Fe9Al7In5 (P1); HSE03 (remark: another spin order may be lower); magnetic moment per formula unit 21.63 μB
BaAgP (P4/nmm); r2SCAN+rVV10; net moment per formula unit 0.00 μB
Sn2MnTm6S14 (P3, trigonal); r2SCAN (remark: 4f moments left out; the magnetic order is undecided); magnetic moment 5.00 μB per formula unit
Hf8Co3Cu (C222); r2SCAN; total magnetic moment 1.02 μB/formula unit
TiMn3As4 (P63/mmc); r2SCAN (remark: the magnetic order is undecided); total spin moment 10.94 μB per formula unit
Ni15WTa4 (I4/m, tetragonal); r2SCAN; net moment per formula unit 0.00 μB
Ca4BaO5 (R-3m, rhombohedral); r2SCAN; total magnetic moment per formula unit 0.00 μB
Cu4Y8SrBa3O20 (Pm, monoclinic); r2SCAN+U; magnetic moment 0.00 μB per formula unit
TcMnCl6 (C2, monoclinic); r2SCAN+U+rVV10; total magnetic moment per formula unit 0.00 Bohr magnetons
Lu17Al6TcO36 (P1); r2SCAN (remark: the magnetic order is undecided); net magnetic moment 2.00 μB per formula unit
Sn2Cs4Br3Cl9 (Amm2, orthorhombic); r2SCAN; magnetic moment 0.00 μB/formula unit
ZnS (Pa-3, cubic); r2SCAN+rVV10; total spin moment 0.00 μB/formula unit
NbMg31C48 (Cm, monoclinic); r2SCANh (remark: the magnetic order is undecided); magnetic moment 1.00 μB/formula unit
MnCuCsBr6 (P1, triclinic); r2SCAN+U+rVV10; magnetic moment per formula unit 0.00 μB
AlFeTi (Ama2, orthorhombic); r2SCAN; magnetic moment per formula unit 1.06 μB
PbB2O4 (Pbcn, orthorhombic); r2SCAN; total spin moment per formula unit 0.00 μB
NbSiBr7 (P3); r2SCAN+D4 (remark: the magnetic order is undecided); net magnetic moment 1.00 μB per formula unit
NiCrSi (Pnma, orthorhombic); r2SCAN; total magnetic moment 0.00 μB per formula unit
SbCrNbO6 (P321, trigonal); r2SCAN (remark: another spin order may be lower); total spin moment 4.0 μB per formula unit
Fe4Ba3Ge16 (I4/mmm, tetragonal); PBE (remark: another spin order may be lower); magnetic moment 1.54 μB per formula unit
MnTi2N (P63/mmc, hexagonal); r2SCAN; total spin moment per formula unit 0.00 μB
AcNaTe2 (R-3m, rhombohedral); r2SCAN+rVV10; magnetic moment 0.00 μB/formula unit
NiSe3O9 (Cc); r2SCAN+U; total spin moment 0.00 μB per formula unit
MnAl2HfO6 (R3); HSE06 (remark: not the ground state); total spin moment 5.0 μB/formula unit
HfThO4 (P-4m2, tetragonal); HSE06; total spin moment 0.00 μB/formula unit
Ac2Pd2Pb (P4/mbm); r2SCAN; total spin moment 0.00 μB per formula unit
GaLa3O6 (Cmc21, orthorhombic); r2SCAN; total spin moment per formula unit 0.00 μB
Pt2Co3Mo3 (Pmm2, orthorhombic); AM05+SOC (remark: another spin order may be lower); total magnetic moment 4.44 μB per formula unit
Bi2CaS4 (C2/m, monoclinic); r2SCAN+rVV10; net magnetic moment 0.00 μB/formula unit
Mo2FeKO8 (P-3m1, trigonal); r2SCAN+U; magnetic moment per formula unit 0.00 μB
TiCaCl5 (C2/c, monoclinic); HSE06 (remark: another spin order may be lower); magnetic moment 1.00 μB/formula unit
Pt7Co (Fm-3m); r2SCAN (remark: doubtful); magnetic moment per formula unit 4.68 μB